First-principles data

## α-quartz silica (space group P3$_{2}$21), (As$_\text{Si}$–Ge$_\text{Si}$) defect complex
HSE06 results
metastable transition level ε(0/+) measured from the VBM: 4.44 eV
metastable transition level ε(0/+) measured down from the CBM: 3.34 eV

## A-type lanthanum oxide, O$_\text{i}$
PBE0 results
remark: the host may rearrange around O_i(+2)
metastable transition level ε(+/2+) measured from the VBM: 1.49 eV